Simulation summary

Q: What does r2SCAN+rVV10 give for monoclinic In2TeSe2 in C2/m?
A: The G is 13.7 GPa, the elastic modulus is 34.9 GPa, the ν is 0.27, the mass per unit volume is 5.86 g cm⁻³, the K is 19.7 GPa and the Ranganathan–Ostoja-Starzewski anisotropy index is 2.6.

Q: What does DFT-PBEsol give for SnTe in P63/mmc (remark: without LO-TO splitting)?
A: The highest-frequency Γ mode without LO–TO splitting is 113 cm-1.

Q: What does DFT-r2SCAN give for orthorhombic WFe2B3 in Cmcm?
A: The largest local moment is 2.30 μB, the μ_0M_s is 0.00 T, the magnitude of the spin polarization at the Fermi level is 0.00 % and the energy of the lowest non-ferromagnetic order relative to the ferromagnetic state is -17.7 meV per magnetic atom.

Q: What does DFT-r2SCAN give for rhombohedral Na3Ag3P2 in R-3m?
A: The effective mass of holes in the a–b plane is 0.43 m₀ and the c-axis hole mass m_h,c is 1.5 m₀.